Computed values

Compound & Space group & Method & Result \\
\hline
Y$_2$Zr$_4$Al$_3$N$_3$ & C2/c & r²SCAN & average Y Bader charge 1.65 e; average Zr Bader charge 1.43 e; average Al Bader charge -1.06 e; average N Bader charge -1.95 e \\
Y3AgZn8 & R3m & r²SCAN & DOS at the Fermi level 0.44 per eV per atom \\
CuHg$_2$GaSe$_4$ & I-4 & vdW-DF-cx & volume per atom 25.8 Å3/atom \\
indium phosphite & P6$_3$/m & r²SCAN & rms displacement of O along c at 298 K 0.128 angstrom; u$_{rms}$,⊥c(O, 298 K) 0.145 angstrom \\